First-principles data

At the DFT (PBE) level, CoNi₄Cu (space group Cm) shows a volume of the conventional unit cell (Z = 2) of 132.9 Å³ and a volume per atom of 11.08 Å³.

At the MACE-MPA-0 (machine-learned potential) level, Ti₅NiBPb₂ (space group Amm2) shows a volume of the conventional unit cell of 300.8 Å³ and a number of atoms in the cell of 18.

At the r2SCAN meta-GGA level, SrMgAg₄Ga₂ (space group R3̄m) shows a volume of the conventional unit cell (hexagonal axes) of 493.0 Å³ and a number of formula units Z of 3.

According to r2SCANh, In₂Al₃As₅ (space group I4̄m2) has a volume of the conventional unit cell of 495.9 Å³ and a number of formula units Z of 2.